Calculated properties

Task: estimate the PBEsol+DMFT result for V2GaC MAX phase (+2.4% isotropic strain within the (10-10) plane).
Answer: electronic heat capacity coefficient γ 6.744 mJ/(mol K²)

Q: What does PBEsol+DMFT give for MoSi2C3 (P3m1)?
A: The electronic heat capacity coefficient γ is 3.486 mJ/(mol K²).